Fe5Co4Si (space group R-3m), (10-17) surface by DFT (r2SCAN) → surface energy 2.67 J/m²
I6 Mg1 Pb2 (space group C2/m, #12), atomically thin sheet, layer count 1 by r2SCAN+rVV10+SOC (remark: doubtful: it includes the strain energy of another functional's geometry) → formation energy -1.03 eV per atom